Calculated properties

BaCo2B2 (space group I4/mmm), B migration by the vacancy mechanism, path: the easiest that leads in all three directions by r²SCAN on a learned potential's paths -> 3D migration barrier 5.74 eV